Computed values

C$_2$H$_7$N$_3$S$_2$ (space group P-1) / HSE06+D3(BJ) / volume of the unit cell: 271.1 Å³ / number of formula units Z: 2
CaMgAgAuZn (space group C222$_1$) / WC / conventional cell volume: 409.6 Å³ / number of atoms in the cell: 20
K2BaMgP2O8 (space group P-3m1) / SevenNet-0+D3(BJ) (machine-learned potential) / cell volume: 185.7 Å³ / number of formula units Z: 1 / volume per atom: 13.26 Å³
Ca$_5$La$_3$Cu$_8$O$_{16}$ (space group P4/mmm) / r2SCAN+U / cell volume V: 399.7 Å³ / number of formula units Z: 1
ordered LiBr$_{0.5}$I$_{0.5}$ (space group R3m) / GGA-PBE / unit cell volume (hexagonal axes): 353.0 Å³ / number of atoms in the cell: 12 / volume per atom: 29.42 Å³
ZB InAs / GGA-PBE / volume of the unit cell: 237.1 Å³ / number of formula units Z: 4
ScHf3Zr2 (space group P-62m) / r²SCAN / volume of the conventional unit cell (6 atoms): 137.5 Å³
ordered Cd$_{0.5}$Mg$_{0.5}$O (space group R-3m) / GGA-PBEsol / conventional cell volume (hexagonal axes, 12 atoms): 133.8 Å³